Rb2Mn3S4 (#69) / hybrid DFT (HSE06) / calculated band gap 0.86 eV
CuNbCl6 (R3) / r2SCAN+D4 / mean atomic volume 24.6 Å³ per atom